Computed values

silver indium diselenide (P4₂/m, tetragonal) was studied in PET-MAD-S 1.6 (machine-learned potential), where its cell volume equals 267.1 Å³, its number of formula units Z equals 2 and its volume per atom equals 33.39 Å³.

Within DFT (PBEsol), TlSe-type InGaSe2 (I4/mcm) is found to have a cell volume of 392.6 Å³ and a number of atoms in the cell of 16.

Sc6Sb5Se (C2/m) was studied in r2SCAN+D3(BJ)-ATM, where its cell volume (24 atoms) equals 581.8 Å³.

VGe2 (P6222) was studied in DFT (PBEsol), where its cell volume (9 atoms) equals 127.9 Å³.

Within MS-PBEl, cubic lanthanum dihydride is found to have a cell volume of 181.7 Å³, a number of atoms in the cell of 12 and a volume per atom of 15.14 Å³.

Within PET-MAD-S 1.6 (machine-learned potential), Ca₂NiPdO₆ (R3, rhombohedral) is found to have a cell volume (hexagonal axes, 30 atoms) of 357.0 Å³.

Within SCAN, antifluorite lithia is found to have a cell volume of 97.95 Å³ and a number of formula units Z of 4.

TaNb₃P₄ (C2/m, monoclinic) was studied in PET-OMat-S (machine-learned potential), where its cell volume equals 264.5 Å³, its number of formula units Z equals 2 and its volume per atom equals 16.53 Å³.

Within MACE-MPA-0 (machine-learned potential), Ga₄NAs₃ (Cm, monoclinic) is found to have a cell volume (16 atoms) of 325.3 Å³.

Within DFT (r2SCAN), YAg6F12 (R-3) is found to have a cell volume (hexagonal axes, Z = 3) of 870.4 Å³.

Within PET-MAD-S 1.6 (machine-learned potential), BaSrZnMoO₆ (F4̄3m, cubic) is found to have a cell volume (40 atoms) of 516.7 Å³.

Within DFT (r2SCAN), AgSn₂P₂ (R3̄m, rhombohedral) is found to have a cell volume (hexagonal axes, Z = 3) of 342.1 Å³ and a volume per atom of 22.81 Å³.

Within hybrid DFT (HSE06), Ti3Zn2Sn (P4/mmm) is found to have a cell volume (6 atoms) of 99.75 Å³.

Li₂V₅F₁₂ (R3̄, rhombohedral) was studied in r2SCAN+rVV10, where its cell volume (hexagonal axes) equals 658.4 Å³, its number of atoms in the cell equals 57 and its volume per atom equals 11.55 Å³.

Within DFT (PBEsol), FeB-type hafnium monosilicide (Pnma, orthorhombic) is found to have a cell volume (Z = 4) of 133.4 Å³ and a volume per atom of 16.68 Å³.

CsAgO₂ (Cmcm, orthorhombic) was studied in DFT (r2SCAN), where its cell volume equals 389.6 Å³ and its number of formula units Z equals 4.